MACE-MPA-0 (machine-learned potential) predicts that rhombohedral InGaS3 (space group R-3) has a unit cell volume (hexagonal axes, 30 atoms) of 620.0 Å³. r2SCAN+U gives triclinic V2O3F3 (space group P1) a cell volume V of 252.2 Å³, a number of formula units Z of 2 and a volume per atom of 15.76 Å³.